| Compound | Space group | System | experimental value | Functional | Remark | Result |
|---|---|---|---|---|---|---|
| tetragonal HgCuAgGeSe₄ | I4̄, No. 82 | at 300 K | - | r²SCAN+rVV10 | - | median free path ℓ of the phonons that carry heat 7.5 nm; median phonon group velocity (heat-carrying modes) 1.3 km s⁻¹; median relaxation time of heat-carrying phonons 6.7 ps |
| Ba2HfTiO6 | Fm-3m | - | - | r²SCAN with the gap of HSE06, with independent particles | - | thin-film extinction coefficient (k) at λ = 193 nm 0.39; refractive index n of the film at 193 nm 1.98 |
| monoclinic Al₃YN₄ | Cm, No. 8 | self-trapped hole polaron | - | r²SCAN | - | energy gain upon self-trapping 0.18 eV; trap level above the valence band edge 0.62 eV; lattice deformation energy 0.44 eV |
| (100) tetragonal PtCeSi surface | I4₁md, No. 109 | 6.1 Å film | - | GAM | doubtful: it includes the strain energy of another functional's geometry | surface energy per unit area 1.20 J m-2 |
| tetragonal Ga₄InAg₃Sr₂ | P4̄m2, No. 115 | - | - | r²SCAN | - | lightness (L*) 82; CIELAB red-green coordinate a* -1; yellowness (b*) 11; colour coordinate C* (CIELAB) 11 |
| NaGeTaO5 | C2/c | - | - | r²SCAN shifted to the HSE06 gap | - | photon energy at which the direct absorption coefficient reaches 1 μm⁻¹ 5.49 eV; calculated onset energy in excess of the band gap Eg 0.33 eV; photon energy at which the direct absorption coefficient reaches 10 μm⁻¹ 5.90 eV; α at 589 nm (direct transitions only) 0.00 per μm; limiting efficiency of a 0.5-micrometre-thick solar cell based on the direct absorption spectrum 0.0 % |
| monoclinic Sb₂Te₃ | C2/m, No. 12 | - | - | r²SCAN with spin–orbit coupling | The undoped crystal's own electrons and holes change the coefficient by 10 μV/K or more up to 10¹⁹ per cm³ at 600 K and up to 10²⁰ at 900 K, and the second set's often at heavier doping and lower temperature too. Those values, of which some even have their sign reversed, hang on the gap, and on giving electrons and holes the same relaxation time. r2SCAN usually makes a gap too narrow. HSE06 gives these bands a gap of 0.38 eV | electrical conductivity divided by relaxation time (undoped, third-best conducting axis, 300 K) 0.0084 ×10¹⁸ per Ω m s; electrical conductivity divided by relaxation time (undoped, third-best conducting axis, 600 K) 0.37 ×10¹⁸ per Ω m s; electrical conductivity divided by relaxation time (undoped, third-best conducting axis, 900 K) 1.7 ×10¹⁸ per Ω m s |
| hexagonal AlRuLa₂ | P6₃cm, No. 185 | - | - | r²SCAN | - | real part of the dielectric constant at a wavelength of 633 nm 5.3; absorptive part ε2 of the complex permittivity for 633 nm light 22 |
| tetragonal Al₃Ni₂Co | P4/mmm, No. 123 | - | - | GGA-PBEsol | - | average volume per atom 11.6 Å^3/atom |
| tetragonal Nb₂₁S₈(110)/cubic AlSb(110) | - | - | - | r²SCAN+rVV10 with HSE06 band edges | this method failed a lab check: a barrier's change between two metals on one substrate | barrier height ΦBn 0.87 eV; barrier height ΦBp 0.69 eV |
| triclinic SnCsS₃ | P1̄, No. 2 | - | band gap = 2.44 eV (triclinic) | HSE | - | calculated minimum direct band gap 2.87 eV; calculated Eg^SOC 2.72 eV |
| full-Heusler Rh₂MnHf | - | - | - | r²SCAN | - | Drude plasma frequency 3.51 eV; rms Fermi velocity ⟨v_F²⟩^(1/2) 5.27 ×10⁵ m/s; ρ0λ product 23.4 ×10⁻¹⁶ Ω m²; current spin polarization 40 % |
| BaSrLaWO6 | P-1 | - | - | r²SCAN+U | - | Weiss temperature θW 6.8 K |
| monoclinic GaFeBi₂O₆ | Cm, No. 8 | - | - | HSE | - | calculated energy band gap 3.13 eV |
| monoclinic EuNa₄Ge₂S₆ | C2, No. 5 | - | - | r²SCAN | - | S 3p orbital occupancy per atom 4.9; mean energy of the filled sulfur 3p states measured from the valence band edge -4.02 eV |
| Zr5Si4 | P41212 | (201) surface | - | r²SCAN | - | surface energy per unit area 1.99 J m-2 |